First-principles data

Compound; Space group; Method; Result
Ba2BiInSe5; Cmc21, no. 36; r2SCAN + spin-orbit coupling; thermoelectric power of the undoped crystal at 900 K -255 uV/K
ordered Hf0.2Zr0.8C; I4/mmm, no. 139; r2SCAN; "C11 467 GPa; C12 124 GPa; C13 109 GPa; C33 483 GPa; C44 169 GPa; C66 187 GPa"